| formula | theory | high-frequency dielectric constant | ionic contribution to the dielectric constant | index of refraction | birefringence δ | reflectivity below the band gap | electronic polarisability [Å³ per formula unit] | expt. |
|---|---|---|---|---|---|---|---|---|
| tetragonal spinel iron chromite | r2SCAN+U and HSE06 | 4.87 | 10.2 | 2.21 | 0.145 | 0.142 | 9.96 | FeCr2O4 (chromite, Fd-3m): refractive index 2.1 (at 589 nm) |